First-principles data

[HSE06 hybrid DFT] MnO₄Ta in P2₁/c: theoretical Eg^dir = 2.98 eV, theoretical band gap in the presence of spin-orbit coupling = 2.90 eV
[HSE06 with spin–orbit coupling] CaF₇P in P1̄, free carriers (electrons): maximum power factor divided by relaxation time at 300 K = 3.3 ×10¹⁰ W/(m K² s), maximum power factor divided by relaxation time at 600 K = 9.1 ×10¹⁰ W/(m K² s), maximum power factor divided by relaxation time at 900 K = 16 ×10¹⁰ W/(m K² s)
[HSE06 with spin–orbit coupling] triclinic CaHO₄P in P1, hole transport (remark: The holes are so heavy that they may hop rather than move in bands, which the calculation assumes): Seebeck coefficient at 900 K and a carrier concentration of 1e+18 cm⁻³ = 815 μV/K, Seebeck coefficient at 900 K and a carrier concentration of 1e+19 cm⁻³ = 617 μV/K, Seebeck coefficient at 900 K and a carrier concentration of 1e+20 cm⁻³ = 418 μV/K, Seebeck coefficient at 900 K and a carrier concentration of 1e+21 cm⁻³ = 220 μV/K
[r2SCAN meta-GGA] ordered ZnSe₀.₅S₀.₅ in P3m1, at a temperature of 300 K: phonon frequency below which 50% of the heat is carried = 43 cm-1, phonon frequency below which 90% of the heat is carried = 88 cm-1
[r2SCAN meta-GGA] Ag2Ga2Se3S in C2: Ag-site Vzz = 6.13 ×10²¹ V/m², EFG asymmetry parameter η at the Ag site = 0.59, Ga-site Vzz = 0.153 ×10²¹ V/m², EFG asymmetry parameter η at the Ga site = 0.66, size of the Ga NMR quadrupolar coupling CQ = 0.631 MHz, highest NQR transition frequency for Ga = 0.337 MHz
[r²SCAN+rVV10] Bi₃Te in Pmm2: absorptive part of the interband relative permittivity at 3 eV = 3.2, absorptive part of the interband relative permittivity at 5 eV = 0.86
[r2SCAN meta-GGA] GaO₄Sb in I4₁md, at a temperature of 600 K: lattice thermal conductivity κL in the a direction = 11 W/(m K), lattice thermal conductivity along the b axis = 11 W/(m K), c-axis lattice thermal conductivity = 13 W/(m K)
[r²SCAN with spin–orbit coupling] AlO₂Rb in Fd3̄m, hole transport: Seebeck coefficient at 600 K and a carrier concentration of 1e+18 cm⁻³ = 814 μV/K, Seebeck coefficient at 600 K and a carrier concentration of 1e+19 cm⁻³ = 616 μV/K, Seebeck coefficient at 600 K and a carrier concentration of 1e+20 cm⁻³ = 417 μV/K, Seebeck coefficient at 600 K and a carrier concentration of 1e+21 cm⁻³ = 218 μV/K
[r2SCAN meta-GGA] SbSn₄Sr₃ in I4/mcm: average volume per atom = 32.2 Å³/atom
[HSE06 hybrid DFT] InO₃Sc in Pnma: average volume per atom = 11.9 Å³/atom
[r2SCAN meta-GGA] Cs₅O₆Re in C2/m: average volume per atom = 21.9 Å³/atom
[r2SCAN meta-GGA] Fe₁₅Mn₂Sc₂ in R3̄m: Sc-site Vzz = 1.67 ×10²¹ V/m², EFG asymmetry parameter η at the Sc site = 0.00, size of the Sc NMR quadrupolar coupling CQ = 8.86 MHz, highest NQR transition frequency for Sc = 1.90 MHz, Mn-site Vzz = 6.07 ×10²¹ V/m², EFG asymmetry parameter η at the Mn site = 0.00